DFT results

ordered Hg$_{0.5}$Cd$_{0.5}$Te (R3m) by HSE06+D3 → K$_{HSE06}$ 47 GPa, elastic shear modulus μ at the HSE06 level 15 GPa, elastic modulus E at the HSE06 level 40 GPa, Debye-averaged speed of sound 1.63 km/s, G$_{min}$ 8.1 GPa
RbBC$_{7}$ (P$\bar{6}$m2) by hybrid DFT (HSE06) → K$_{HSE06}$ 103 GPa, elastic shear modulus μ at the HSE06 level 63 GPa, elastic modulus E at the HSE06 level 158 GPa
Ti2OsIr2Ge2 (F-43m) by hybrid DFT (HSE06) → K$_{HSE06}$ 235 GPa, elastic shear modulus μ at the HSE06 level 116 GPa, elastic modulus E at the HSE06 level 298 GPa